Within r2SCAN with HSE06 band edges, IrNi on amorphous Al2O3 (remark: a learned potential made the glass; doubtful) is found to have an E$_{F}$ − E$_{v}$ at the interface of 3.81 eV.